- BeTe (space group F-43m): DFT (PBEsol) volume 22 Å³ per atom
- PbAs<sub>2</sub>O<sub>6</sub> (space group P2<sub>1</sub>/m): DFT (r2SCAN) formation energy -1.3 eV per atom
- K<sub>2</sub>GeAs<sub>2</sub> (space group Ibam), Ba at the K position (Ba<sub>K</sub>): r2SCAN+rVV10 with HSE06 band edges transition level above valence band (+1/0) 1.41 eV, transition level below conduction band (+1/0) 0.16 eV
- CuGa<sub>3</sub>As<sub>2</sub>Te<sub>2</sub> (space group P-4m2), under biaxial strain of +0.5% in the (110) plane: PET-OMat-S+D3(BJ) (machine-learned potential) energy relative to the unstrained cell 0.305 meV/atom, mean in-plane stress, positive in tension 0.408 GPa
- ordered Mg<sub>0.5</sub>Hg<sub>0.5</sub>SnAs<sub>2</sub> (space group I-4): DFT (r2SCAN) volume 28 Å³ per atom
- Cd3BeS4 (space group I-42m), interstitial H, in the growth that favours it most: r2SCAN with HSE06 band edges formation energy with Fermi level in mid gap 1.45 eV
- Ba<sub>2</sub>Ag<sub>3</sub>Al<sub>5</sub> (space group Ibam): DFT (r2SCAN) permittivity at 633 nm (ε1) -7.3, permittivity at 633 nm (ε2) 14
- Hf<sub>4</sub>GeAs<sub>3</sub> (space group P-3m1): DFT (r2SCAN) nearest neighbours (Hf–As) 2.65 Å, nearest neighbours (Hf–Ge) 2.66 Å
- BiAlO<sub>3</sub> (space group P2<sub>1</sub>/c): DFT (r2SCAN) energy above hull 103 meV/atom, cohesive energy 5.09 eV/atom, density 6.80 g/cm³, formation energy with spin-orbit coupling -2.122 eV/atom [expt.: BiAlO3 (perovskite, R3c): density = 8.201 g/cm³ (from unit-cell volume)]
- Ba<sub>2</sub>RhZn (space group R3m): r2SCAN+rVV10 formation energy -0.3 eV per atom
- K<sub>2</sub>LiAsI<sub>6</sub> (space group R-3): r2SCAN+rVV10 energy above hull 43 meV/atom, cohesive energy 2.51 eV/atom, density 4.16 g/cm³, formation energy with spin-orbit coupling -0.975 eV/atom
- Ca<sub>2</sub>CuGa<sub>7</sub> (space group P4mm): DFT (r2SCAN) volume 19 Å³ per atom
- ordered W<sub>0.75</sub>Mo<sub>0.25</sub>B (space group Imm2): DFT (r2SCAN) shear modulus 220 GPa, Young's modulus 547 GPa, Poisson ratio 0.24, density 13.9 g/cm³, hydrostatic bulk modulus 353 GPa, universal anisotropy index 0.12
- beta-Y(BH<sub>4</sub>)<sub>3</sub>: DFT (r2SCAN) energy above hull 0.0 meV/atom, cohesive energy 3.51 eV/atom, density 1.33 g/cm³
- CaPd<sub>2</sub>AsP<sub>3</sub> (space group Imm2), under biaxial strain of +1.2% in the (001) plane: DFT (r2SCAN) longest distance from Pd to its first shell of neighbours 2.795 Å, strain normal to the (001) plane -0.721 %
- TiNiPtZn (space group I-4m2): DFT (r2SCAN) calculated band gap 0.0 eV
- ordered Mg<sub>0.5</sub>Hg<sub>0.5</sub>Se (space group Pmn2<sub>1</sub>): r2SCAN and r2SCAN+rVV10 (remark: signs depend on the cell's orientation) Pockels coefficient (r33) -9.89 pm/V, Pockels coefficient (r13) 4.55 pm/V, Pockels coefficient (r51) 4.27 pm/V, Pockels coefficient (r23) 2.53 pm/V, Pockels coefficient (r42) 2.15 pm/V
- TlAg2RuCl6 (space group R-3): r2SCAN+rVV10 hole mass (in the ab plane) 2.6 m_e, hole mass (along c) 8.6 m_e
- Sr<sub>2</sub>In<sub>7</sub> (space group P-3m1): DFT (r2SCAN) volume 28 Å³ per atom
- Sr<sub>2</sub>CuO<sub>2</sub>Se (space group P4/mmm): r2SCAN shifted to the HSE06 gap refractive index at 589 nm (across c) 2.81, refractive index at 589 nm (along c) 2.28
- KNiIO6 (space group P312): DFT (r2SCAN) field gradient Vzz (K) -3.17 ×10²¹ V/m², field gradient's asymmetry (K) 0.00, quadrupole coupling size (K) 4.62 MHz, highest NQR line (K) 2.31 MHz, field gradient Vzz (Ni) 1.50 ×10²¹ V/m², field gradient's asymmetry (Ni) 0.00
- DyNiZn (space group P-62m): DFT (r2SCAN) colour CIELAB (L*) 79, colour CIELAB (a*) 3, colour CIELAB (b*) -2, colour CIELAB (C*) 3
- Ca3Rh8In (space group R3m): DFT (r2SCAN) formation energy -0.4 eV per atom
- PbGe<sub>4</sub>SiN<sub>8</sub> (space group I-4): RS-DDH calculated band gap 2.5 eV